Calculated properties

Within r²SCAN, the sodium cerium hafnium sulfide Na3Ce2HfS6 (C2/m) is found to have an E_hull of 50 meV atom⁻¹, an E_coh of 4.86 eV per atom, an electronic DOS g(EF) of 0.45 per eV per atom, a bare linear specific-heat coefficient γb of 12.7 mJ/(mol K²), a density of 4.33 g cm⁻³ and a heat of formation with spin-orbit effects included of -1.914 eV per atom. Within r²SCAN, HfTi3N2 (P-3m1) is found to have an E_hull of 40 meV atom⁻¹, an E_coh of 6.39 eV per atom, an electronic DOS g(EF) of 0.89 per eV per atom, a bare linear specific-heat coefficient γb of 12.66 mJ/(mol K²), a density of 7.35 g cm⁻³ and a heat of formation with spin-orbit effects included of -1.396 eV per atom. Within r²SCAN, CeScSi-type GeTbTi is found to have an E_hull of 0.0 meV atom⁻¹, an electronic DOS g(EF) of 0.45 per eV per atom, a bare linear specific-heat coefficient γb of 3.18 mJ/(mol K²), a density of 7.28 g cm⁻³ and a net magnetic moment excluding 4f moments of 1.89 μB per formula unit. Within r²SCAN, the zirconium manganese antimonide Zr5MnSb3 (P-62m) is found to have an E_hull of 56 meV atom⁻¹, an E_coh of 5.02 eV per atom, an electronic DOS g(EF) of 0.57 per eV per atom, a bare linear specific-heat coefficient γb of 12.15 mJ/(mol K²), a density of 7.64 g cm⁻³ and a heat of formation with spin-orbit effects included of -0.656 eV per atom. Within r²SCAN, Y2Ir4AlSn3 intermetallic (P-4m2) is found to have an E_hull of 161 meV atom⁻¹, an E_coh of 5.67 eV per atom, an electronic DOS g(EF) of 0.62 per eV per atom, a bare linear specific-heat coefficient γb of 14.6 mJ/(mol K²), a density of 10.91 g cm⁻³ and a heat of formation with spin-orbit effects included of -0.640 eV per atom. Within r²SCAN, MgCu2-type Al2Tm is found to have an E_hull of 0.0 meV atom⁻¹, an electronic DOS g(EF) of 0.61 per eV per atom, a bare linear specific-heat coefficient γb of 4.32 mJ/(mol K²) and a density of 6.35 g cm⁻³. Measurements on Al2Tm (Fd-3m) find a density of 6.286 g/cm³ (X-ray density). the manganese boride Mn3B4 (Immm) (under biaxial strain of -1.6% in the (100) plane) was studied in PBEsol+DMFT, where its linear specific heat coefficient γ equals 63.560 mJ/(mol K²). Within r2SCAN+rVV10, Cs2TlI4 (I4/mmm) is found to have an E_hull of 49 meV atom⁻¹, an E_coh of 2.59 eV per atom, an electronic DOS g(EF) of 0.13 per eV per atom, a bare linear specific-heat coefficient γb of 2.24 mJ/(mol K²), a density of 4.63 g cm⁻³ and a heat of formation with spin-orbit effects included of -1.184 eV per atom.